compound	space group	method	result
Li2IBr	R-3m	r2SCAN+rVV10	unit cell volume (hexagonal axes) 281.4 Å³; number of atoms in the cell 12
Ni$_6$VTi	Cmmm	SOGGA	unit cell volume 175.3 Å³; number of atoms in the cell 16; volume per atom 10.95 Å³
Zn$_5$Hg$_2$S$_7$	I$\bar{4}$m2	HSE06 hybrid DFT	unit cell volume (28 atoms) 603.3 Å³
LiNi2Al	Fm-3m	r2SCAN meta-GGA	unit cell volume 178.2 Å³; number of formula units Z 4
V2B	I4/mcm	r2SCAN meta-GGA	unit cell volume 124.8 Å³; number of formula units Z 4; volume per atom 10.40 Å³
gamma′-Fe$_4$C	-	SevenNet-l3i5 (machine-learned potential)	unit cell volume (Z = 1) 53.59 Å³
NbTiCa$_2$O$_6$	P4/mmm	SevenNet-l3i5 (machine-learned potential)	unit cell volume 125.8 Å³; number of formula units Z 1; volume per atom 12.58 Å³
In$_5$As$_2$Sb$_3$	Imm2	DFT-LDA	unit cell volume (20 atoms) 627.9 Å³
HgZn4S3Se2	Cm	PET-MAD-S 1.6 (machine-learned potential)	unit cell volume 440.1 Å³; number of formula units Z 2; volume per atom 22.01 Å³
zirconium oxysulfide	P2$_1$3	SevenNet-0+D3(BJ) (machine-learned potential)	unit cell volume 187.2 Å³; number of formula units Z 4; volume per atom 15.60 Å³
BaCaFe4O7	No. 9	r2SCAN+U	unit cell volume (Z = 4) 730.1 Å³
sodium gallate	R$\bar{3}$m	HSE06 hybrid DFT	unit cell volume (hexagonal axes) 122.8 Å³; number of formula units Z 3
β-Si3N4	P63/m	DFT (PBE)	unit cell volume (Z = 2) 148.6 Å³
PrK$_2$I$_5$	Pnma	r2SCAN+rVV10	unit cell volume (32 atoms) 1260 Å³; volume per atom 39.38 Å³
SmVO4	I41/a	r2SCAN meta-GGA	unit cell volume (Z = 4) 298.1 Å³
Cs2PdBr4	P4/mmm	r2SCAN+rVV10	unit cell volume (Z = 1) 285.0 Å³; volume per atom 40.71 Å³